Calculated properties

hexagonal tantalum diboride
functional: Eliashberg theory (on r²SCAN's linear response, with PBEsol's spin-orbit correction)
clean-limit coherence length (r2SCAN, with any SOC correction): 37 nm
λep⟨(ħω)²⟩ in r²SCAN, including any correction for spin–orbit coupling: 1664 meV²
r2SCAN logarithmically averaged phonon energy ħω_log, with the spin-orbit coupling correction if any: 19.0 meV